DFT results

compound, space group, theory, unit cell volume (12 atoms) [Å³]
RbAg3Ge2, Pmmn, r2SCAN, 304.0